1. trigonal yttrium copper tin germanide Y₂Cu₂SnGe [No. 156]: DFT (r2SCAN) density of states at the Fermi energy including spin-orbit interaction 0.12 per eV per atom
2. rhombohedral scandium zirconium niobium nitride Sc₂ZrNbN₄ [No. 166]: DFT (r2SCAN) crystal density 6.06 g/cm3, energy above the convex hull of competing phases 82 meV atom⁻¹, cohesive energy Ec 6.83 eV per atom, N(EF) 0.27 per eV per atom
3. tetragonal La-Zn-In compound La₃Zn₂In [No. 123]: DFT (r2SCAN) interband contribution to ε2 at 3 eV 9.3, interband contribution to ε2 at 5 eV 6.4
4. scheelite HfGeO₄, Oᵢ, under the most favorable growth conditions for the defect: r²SCAN with HSE06 band edges E_form (EF at midgap) 3.09 eV
5. orthorhombic Fe₄O₂(O₃)(AsO₄)₃(O₂)₂ [No. 35]: r²SCAN+U shifted to the HSE06 gap direct absorption onset at α = 1 μm⁻¹ 3.11 eV, calculated absorption onset energy minus bandgap 0.35 eV, direct absorption onset at α = 10 μm⁻¹ 4.46 eV, absorption coefficient at 589 nm from direct transitions 0.00 per μm, ideal solar cell efficiency for a 0.5 μm thick absorber with direct absorption only 3.1 %
6. tetragonal barium silver silicide Ba₅AgSi₂ [No. 140]: DFT (r2SCAN) silver electric field gradient (Vzz) -8.05 ×10²¹ V/m², quadrupole asymmetry parameter for silver 0.00, silicon electric field gradient (Vzz) 2.13 ×10²¹ V/m², quadrupole asymmetry parameter for silicon 0.38
7. Sr2MnTiO6 [P4/mmm]: r²SCAN+U electron DOS mass mde 1.3 m_0, effective density of states for electrons at T = 300 K 3.6e+19 cm⁻³, gap to the next-higher conduction band in the same spin channel 0.96 eV, effective mass of a hole (m*h) 1.8 m_0, DOS effective mass m*_DOS (holes) 3.5 m_0, effective density of states for holes at T = 300 K 1.7e+20 cm⁻³
8. ScZr4N5 [I4/m]: DFT (r2SCAN) plasma energy 7.05 eV, √⟨v_F²⟩ 8.84 ×10⁵ m/s, interconnect figure of merit ρλ 9.20 ×10⁻¹⁶ Ω m², minimum plasma frequency 6.69 eV, Drude plasma energy (maximum over directions) 7.72 eV, electrical resistivity times electron mean free path (ρ·λ) for transport along the best axis 7.89 ×10⁻¹⁶ Ω m²
9. monoclinic potassium cadmium zinc germanide K₄CdZnGe₂ [No. 12]: DFT (r2SCAN) hole effective mass along [010] 0.72 m_0, m* of holes at 2° from the normal to (001) 0.85 m_0, hole effective mass at 2° from the a axis 2.5 m_0
10. tetragonal Hf-V-In compound Hf₄VIn₃ [No. 123]: DFT (r2SCAN) ρλ figure of merit along the worst transport axis 36.8 ×10⁻¹⁶ Ω m²
11. triclinic CsCuSb₂Cl₈ [No. 2]: r²SCAN+rVV10 n(Sb 5p) per atom summed over filled states 2.1, n(Cl 3p) per atom summed over filled states 5.5, band center ε_3p − E_VBM of occupied Cl states -3.38 eV
12. monoclinic Zn₄S₂SeTe [No. 6], uniaxial strain ε = +0.8% along [100]: DFT-PBEsol (remark: doubtful) static εr 10.1
13. orthorhombic Mn-Pt-Cu compound MnPt₆Cu₅ [No. 65]: DFT (r2SCAN) volume per atom 13.7 Å3/atom
14. (112̄0) rhombohedral lutetium lanthanum oxide LuLaO₂ surface [No. 166], film 8.4 angstroms in thickness: DFT-PBEsol D(E) averaged from about 0.2 eV below to about 0.2 eV above EF 0.529 states/eV per atom
15. monoclinic gallium vanadium fluoride GaVF₄ [No. 15]: r²SCAN+U elastic modulus c44 46.2 GPa, elastic modulus c55 24.3 GPa, elastic modulus c66 25.9 GPa, elastic modulus c15 6.0 GPa, elastic modulus c25 -2.5 GPa, elastic modulus c35 -9.9 GPa
16. V5CrAl2 [I4/mmm]: DFT (r2SCAN) DOS(EF) 0.58 per eV per atom
17. rhombohedral Pb₅STe₄ [No. 166], +2.25% (112̄0) biaxial strain, out-of-plane dimension fixed: hybrid DFT (HSE06) calculated Eg 1.06 eV
18. film of V(110) on Hf-ended orthorhombic perovskite-structured SrHfO₃(010): r²SCAN+rVV10 (remark: this method failed a lab check: a work of adhesion's change between two substrates) reversible work per unit area to separate the interface into two free surfaces 2.04 J/m², work of adhesion (limited to the metal's work of cohesion) 2.04 J/m², contact angle 108 degrees
19. orthorhombic Mg-Pd-Ag compound Mg₅PdAg₂ [No. 55]: DFT (r2SCAN) nearest-neighbour bond length d(Mg–Pd) 2.68 Å, nearest-neighbour bond length d(Mg–Ag) 2.85 Å
20. ScSbSe3 [P21/m]: r²SCAN+rVV10 volume per atom 26.3 Å3/atom
21. (1 3 2) orthorhombic gallium aluminum nitride Ga₂AlN₃ surface [No. 44], Ga₂AlN₃-terminated, with Ga₂AlN₃ beneath, from the bulk band edges: DFT (r2SCAN) E_vac − E_CBM 3.21 eV
22. hexagonal neodymium vanadium germanide NdVGe₃ [No. 194]: DFT (r2SCAN) Ge quadrupolar coupling constant CQ (absolute value) 13.0 MHz, highest ν_NQR(Ge) 2.13 MHz
23. tetragonal magnesium zinc manganese oxide Mg₆ZnMnO₈ [No. 123], at a temperature of 300 K: r²SCAN+U Λ_median of heat-carrying phonons 160 nm, median group velocity of heat-carrying phonons 5.3 km/s, κ-weighted median phonon relaxation time 35 ps
24. μ-phase Ta₇Fe₆: r²SCAN+DMFT at 600 K with a fixed double counting, paramagnetic DMFT-calculated electronic gap of the paramagnet 0.0 eV, largest DMFT instantaneous local moment m_inst along the spin quantisation axis 1.90 Bohr magnetons, long-time μ_loc (DMFT) 0.71 Bohr magnetons
25. trigonal dysprosium hydride DyH₃ [No. 165]: r²SCAN with spin–orbit coupling (remark: The undoped crystal's own electrons and holes change the coefficient by 10 μV/K or more up to 10¹⁹ per cm³ at 300 K, up to 10¹⁹ at 600 K and up to 10²⁰ at 900 K, and the second set's often at heavier doping and lower temperature too. Those values hang on the gap, and on giving electrons and holes the same relaxation time. r2SCAN can close a real gap. In the DFT code and without spin-orbit coupling, HSE06 gives these bands a gap of 0.22 eV) Seebeck coefficient S (undoped, DOS scattering, 300 K) 36 uV/K, Seebeck coefficient S (undoped, DOS scattering, 600 K) 36 uV/K, Seebeck coefficient S (undoped, DOS scattering, 900 K) 35 uV/K
26. Na2MgGeO4 [Pc], at 600 K: DFT (r2SCAN) Λ_median of heat-carrying phonons 24 nm, median group velocity of heat-carrying phonons 3.2 km/s, κ-weighted median phonon relaxation time 5.9 ps
27. YPdPtIn [P63mc]: DFT (r2SCAN) formation energy per atom -0.99 eV per atom
28. rhombohedral calcium scandium rhodium oxide Ca₃ScRhO₆ [No. 167], at a temperature of 600 K: DFT (r2SCAN) frequency below which phonons contribute 50% of κL in 100 nm grains 105 cm^-1, frequency below which phonons contribute 90% of κL in 100 nm grains 318 cm^-1
29. cubic Ru₂Sb₂O₇ [No. 227]: DFT (r2SCAN) shear modulus G 118 GPa, modulus of elasticity 290 GPa, lateral contraction ratio ν 0.23, crystal density 7.24 g/cm3, bulk modulus B 181 GPa, universal elastic anisotropy index 0.00
30. tetragonal calcium nickel iridium silicide Ca₂NiIr₃Si₄ [No. 115]: DFT (r2SCAN) mean Bader charge on calcium atoms 1.42 e, mean Bader charge on nickel atoms -0.27 e, mean Bader charge on iridium atoms -2.17 e, mean Bader charge on silicon atoms 0.98 e
31. tetragonal CuScOTe [No. 129]: DFT (r2SCAN) Sc quadrupolar coupling constant CQ (absolute value) 26.4 MHz, highest ν_NQR(Sc) 5.67 MHz, oxygen electric field gradient (Vzz) 0.006 ×10²¹ V/m², quadrupole asymmetry parameter for oxygen 0.00, O quadrupolar coupling constant CQ (absolute value) 0.0036 MHz, highest ν_NQR(O) 0.0011 MHz
32. rhombohedral lithium magnesium tin chloride Li₂MgSnCl₆ [No. 146]: r²SCAN shifted to the HSE06 gap direct absorption onset at α = 1 μm⁻¹ 4.50 eV, calculated absorption onset energy minus bandgap 0.03 eV, direct absorption onset at α = 10 μm⁻¹ 4.77 eV, absorption coefficient at 589 nm from direct transitions 0.00 per μm, ideal solar cell efficiency for a 0.5 μm thick absorber with direct absorption only 0.0 %